DFT results

According to r2SCAN meta-GGA, SrCo$_2$SbN in Cmcm, no. 63 has a worst-axis ρ$_{0λ}$ of 74.6 ×10⁻¹⁶ Ω m².
According to HSE06 with spin–orbit coupling, p-type transport in β-potassium ditelluride has a Seebeck coefficient at 300 K and a carrier concentration of 1e+18 cm⁻³ of 436 μV K⁻¹, a Seebeck coefficient at 300 K and a carrier concentration of 1e+19 cm⁻³ of 244 μV K⁻¹ and a Seebeck coefficient at 300 K and a carrier concentration of 1e+20 cm⁻³ of 90 μV K⁻¹.